Computed values

Crystal & Symmetry & System & Theory & Remark & Result \\
\hline
AsSeS & P21 & - & r2SCAN + SOC & The undoped crystal's own electrons and holes change the coefficient by 10 μV/K or more up to 10¹⁸ per cm³ at 900 K, and the second set's often at heavier doping and lower temperature too. Those values hang on the gap, and on giving electrons and holes the same relaxation time. r2SCAN usually makes a gap too narrow. HSE06 gives these bands a gap of 1.90 eV & S (undoped, highest-σ direction, 900 K) 256 μV/K; Seebeck coefficient S of the undoped material at 900 K along the axis of second-highest conductivity -271 μV/K; zero-doping Seebeck coefficient at 900 K in the third most conductive principal direction -351 μV/K \\
In2SnSe5 & P1 & - & DFT-r2SCAN & - & hole effective mass (harmonic mean over directions) 0.547 m₀ \\
CsTaCl$_{6}$ & R$\bar{3}$, rhombohedral & - & PET-MAD-S 1.6 (machine-learned potential) & - & frequency of the lowest Γ-point optical mode (negative values denote imaginary frequencies) 18.36 1/cm \\
NaN$_{3}$ & R$\bar{3}$m, rhombohedral & (10$\bar{1}$0) surface, film thickness 8.4 Å & HSE12s & - & theoretical direct band gap 2.925 eV \\
Y$_{2}$Ni$_{2}$Ga & Immm, orthorhombic & -1.5% (001) biaxial strain & DFT-PBEsol & - & D(E) averaged from about 0.2 eV below to about 0.2 eV above E$_{F}$ 0.754 states/eV per atom; strain energy 3.864 meV/atom; half-trace of the in-plane stress tensor (compression negative) -2.290 GPa \\
Ca$_{24}$Co$_{5}$RhO$_{36}$ & P$\bar{3}$, trigonal & - & r2SCAN+U & the magnetic order is undecided & maximum local magnetic moment 1.06 μ_B; saturation magnetisation μ_0M_s 0.00 T; E(lowest non-FM order) − E(FM) -1 meV per magnetic atom \\
Ta3CSe3 & - & neutral C vacancy in a sheet, 28-atom cell, from the pure elements & DFT-r2SCAN & - & formation energy 2.31 eV \\
Pnma SrCaSi(001) on Pbca HfO2(010) & - & - & r2SCAN+rVV10 with HSE06 band edges & - & valence-band edge of SrCaSi above that of HfO$_{2}$ 4.22 eV; conduction-band edge of SrCaSi above that of HfO$_{2}$ -0.944 eV \\
Sn$_{2}$BiTe & I4$_{1}$/amd, tetragonal & - & r2SCAN+rVV10 & - & CIELAB lightness 91; a* value 0.00; yellowness (b*) -2; CIELAB chroma C* 2 \\
Cmc2$_{1}$ K$_{2}$Se$_{3}$ (110)/Fm$\bar{3}$m PbSe (111) interface & - & - & r2SCAN+rVV10 & - & work of separation per unit area 0.42 J m-2; minimum atom–atom distance between film and substrate 3.18 angstrom; interfacial dipole energy -0.32 eV \\
BaGa & P$\bar{1}$, triclinic & - & DFT-r2SCAN & - & average volume per atom 33.5 Å³ per atom \\
LiGaH$_{4}$ & Cmcm, orthorhombic & - & DFT-r2SCAN & - & net magnetization 0.00 μ_B/atom \\
ScCu$_{4}$Zn$_{2}$ & I4/mmm, tetragonal & - & DFT-r2SCAN & - & imaginary part of the dielectric constant due to interband transitions at 3 eV 13; imaginary part of the dielectric constant due to interband transitions at 5 eV 5.5 \\
chalcopyrite AgInS$_{2}$ & I$\bar{4}$2d, tetragonal & neutral silver vacancy, Ag-rich regime & DFT-r2SCAN & - & formation energy 1.10 eV \\
zinc-blende InAs & F-43m & C substituting for As, 1 in 16 & r2SCAN+rVV10 & doubtful & ΔE$_{sub}$ 3.21 eV \\
GdTiNbO6 & Pna21 & - & DFT-r2SCAN & - & crystallographic density D$_{x}$ 6.10 g/cc; decomposition energy (negative if stable) 4 meV/atom; crystal binding energy relative to isolated atoms 6.96 eV atom⁻¹ \\
Ti$_{6}$Sb$_{2}$P & P$\bar{6}$2m, hexagonal & - & DFT-r2SCAN & - & real dielectric function ε$_{1}$(633 nm) -5.6; absorptive part ε$_{2}$ of the complex permittivity for 633 nm light 18 \\
Na$_{3}$OsH$_{7}$ & P4$_{2}$/mnm, tetragonal & 189Os Mössbauer parameters & DFT-r2SCAN & - & Os Mössbauer isomer shift with respect to the ¹⁸⁹Ir source 0.02 mm/s \\
Ba$_{2}$Cu$_{2}$ZrS$_{5}$ & C2/m, monoclinic & p-type conduction & r2SCAN + SOC & The undoped crystal's own electrons and holes change the coefficient by 10 μV/K or more up to 10¹⁹ per cm³ at 600 K and up to 10²⁰ at 900 K, and the second set's often at heavier doping and lower temperature too. Those values, of which some even have their sign reversed, hang on the gap, and on giving electrons and holes the same relaxation time. r2SCAN usually makes a gap too narrow. HSE06 gives these bands a gap of 0.95 eV & Seebeck coefficient at 300 K and a carrier concentration of 1e+18 cm⁻³ 469 μV/K; Seebeck coefficient at 300 K and a carrier concentration of 1e+19 cm⁻³ 279 μV/K; Seebeck coefficient at 300 K and a carrier concentration of 1e+20 cm⁻³ 123 μV/K; Seebeck coefficient at 300 K and a carrier concentration of 1e+21 cm⁻³ 64 μV/K \\
CrMoSe4 & P-6m2 & at 600 K & r2SCAN+rVV10 & - & median phonon group velocity (heat-carrying modes, κ$_{max}$ direction) 2.3 km s⁻¹; median lifetime of phonons carrying heat along the best-conducting direction 12 ps \\
NbCo2Ru & P4/mmm & - & DFT-r2SCAN & - & average volume per atom 13.1 Å³ per atom \\
ZrSiSe & P4/nmm, tetragonal & electron carriers & r2SCAN + SOC & The undoped crystal's own electrons and holes change the coefficient by 10 μV/K or more up to 10²⁰ per cm³ at 300 K, up to 10²¹ at 600 K and up to 10²¹ at 900 K, and the second set's often at heavier doping and lower temperature too. Those values, of which some even have their sign reversed, hang on the overlap, and on giving electrons and holes the same relaxation time. r2SCAN can close a real gap. HSE06 gives these bands no gap & (S²σ/τ)_max at T = 600 K 60 ×10¹⁰ W/(m K² s); (S²σ/τ)_max at T = 900 K 48 ×10¹⁰ W/(m K² s) \\
C in place of As at the interface of Ag(110) on GaAs(110) & - & 2.2×10¹⁴ per cm² & DFT-HSE06 & the reference site may not be converged; a lone dopant may differ; an idealized interface; the same calculation in r2SCAN failed its lab check on Si and Ge & segregation energy from bulk GaAs -0.67 eV \\
Mg$_{3}$AgAu & Pm$\bar{3}$m, cubic & - & DFT-r2SCAN & - & imaginary part of the dielectric constant due to interband transitions at 0.5 eV 87; imaginary part of the dielectric constant due to interband transitions at 0.75 eV 49; imaginary part of the dielectric constant due to interband transitions at 1 eV 35; imaginary part of the dielectric constant due to interband transitions at 1.25 eV 27; imaginary part of the dielectric constant due to interband transitions at 1.5 eV 28; imaginary part of the dielectric constant due to interband transitions at 2 eV 8.9 \\